Formula, Symmetry, Method, Result
monoclinic HMnO₃P, No. 14, r²SCAN+U, distance to the next valence band of its spin 0.05 eV
monoclinic Cl₅FeMnRb, No. 15, r²SCAN+U+rVV10, distance to the next valence band of its spin 0.07 eV
triclinic CrMgO₈P₂Sr, No. 2, r²SCAN+U, distance to the next valence band of its spin 0.92 eV
monoclinic Br₁₂MoS₂, No. 12, r²SCAN+U+rVV10, distance to the next valence band of its spin 0.10 eV
orthorhombic Ni₄O₅Zn, No. 71, r²SCAN+U, distance to the next valence band of its spin 0.24 eV
RbPbFeBr5, C2/c, r²SCAN+U+rVV10, distance to the next valence band of its spin 0.05 eV
cubic KO₆U₂, No. 216, r²SCAN+U, distance to the next valence band of its spin 0.83 eV; distance to the valence top of the other spin 0.78 eV
orthorhombic MnN₃Sr₃, No. 63, DFT-r2SCAN, distance to the next valence band of its spin 0.45 eV